Computed values

## Ru
isotropic Eliashberg theory in r2SCAN results
superconducting temperature by isotropic Eliashberg theory: 1.4 K
lab value: superconducting temperature = 0.49 K (α)